Simulation summary

At the r2SCAN shifted to the HSE06 gap+SOC level, Bi₂MgHfO₆ [R3] shows a refractive index perpendicular to the c axis at 589 nm of 2.42 and a refractive index n_c at 589 nm of 2.35. At the r2SCAN+U shifted to the HSE06 gap level, Li5MnBr8 [Cmmm] shows a refractive index for 589 nm light polarised parallel to the a-axis of 1.50, a n (E ∥ b, λ = 589 nm) of 1.66 and a refractive index n_c at 589 nm of 1.95. At the r2SCAN shifted to the HSE06 gap level, dibismuth trimolybdenum dodecaoxide (Bi₂Mo₃O₁₂) [C2/c] shows a n (E ∥ b, λ = 589 nm) of 2.29, a n(589 nm) at 27° from the a axis of 2.39 and a refractive index (589 nm, 46° from c) of 2.45. At the r2SCAN+rVV10 shifted to the HSE06 gap level, Si(NH₃)₂F₄ [P2₁/c] shows a refractive index (589 nm, 36° from c) of 1.41, a n(589 nm) at 29° from the a axis of 1.43 and a n (E ∥ b, λ = 589 nm) of 1.43. According to r2SCAN+rVV10 shifted to the HSE06 gap, C2H8NO5P [P21/c] has a refractive index (589 nm, 15° from c) of 1.50, a n (E ∥ b, λ = 589 nm) of 1.59 and a n(589 nm) at 26° from the a axis of 1.61. According to r2SCAN shifted to the HSE06 gap, NpNF [Pmmn] has a refractive index for 589 nm light polarised parallel to the a-axis of 3.52, a n (E ∥ b, λ = 589 nm) of 3.53 and a refractive index n_c at 589 nm of 2.74. According to r2SCAN+U shifted to the HSE06 gap, FeV₃O₈ [C2] has a refractive index (589 nm, 32° from c) of 1.90, a n (E ∥ b, λ = 589 nm) of 1.66 and a n(589 nm) at 31° from the a axis of 1.87. According to r2SCAN+rVV10 shifted to the HSE06 gap, CuZn2SbSe4 [I-42m] has a refractive index perpendicular to the c axis at 589 nm of 3.37 and a refractive index n_c at 589 nm of 3.21.